When AlGaSb2 (space group P-4m2, No. 115) is calculated with GGA-PBE, the volume of the conventional unit cell is 120.5 Å³ and the number of formula units Z is 1.
When AlGaS2Te (space group Cc, No. 9) is calculated with WC, the cell volume is 502.9 Å³ and the number of formula units Z is 4.
When CaTlBi (space group F-43m, No. 216) is calculated with GGA-PBEsol, the unit cell volume is 403.8 Å³ and the number of formula units Z is 4.
When Bi8In3AlNb4O28 (space group P2/m, No. 10) is calculated with HSE, the cell volume is 594.0 Å³ and the number of formula units Z is 1.
We ran GGA-PBEsol on CoPd5 (space group R32, No. 155) and found that its unit cell volume (hexagonal axes, Z = 3) is 253.0 Å³ and its volume per atom is 14.06 Å³.
We ran MACE-MPA-0 (machine-learned potential) on SrCa2Cu3O6 (space group Cmmm, No. 65) and found that its unit cell volume is 301.6 Å³ and its number of formula units Z is 2.
We ran PET-OMat-S (machine-learned potential) on Ga3BP3Sb (space group Amm2, No. 38) and found that its unit cell volume (Z = 2) is 324.3 Å³.
We ran r2SCAN+rVV10 on AsTe3 (space group P1, No. 1) and found that its cell volume is 1093 Å³, its number of formula units Z is 8 and its volume per atom is 34.15 Å³.
We ran r²SCAN on ordered Mg0.75Zn0.25Se (space group R-3m, No. 166) and found that its unit cell volume (hexagonal axes) is 480.2 Å³ and its number of atoms in the cell is 24.
When europium diselenide (space group I4/mcm, No. 140) is calculated with r2SCAN+rVV10, the unit cell volume (12 atoms) is 306.5 Å³.
When La2Ag4TlCd (space group P4/mmm, No. 123) is calculated with MACE-MPA-0 (machine-learned potential), the volume of the conventional unit cell (Z = 1) is 196.5 Å³.
When aluminum nitride (space group Fm-3m, No. 225) is calculated with DFT-LDA, the volume of the unit cell (Z = 4) is 64.91 Å³ and the volume per atom is 8.114 Å³.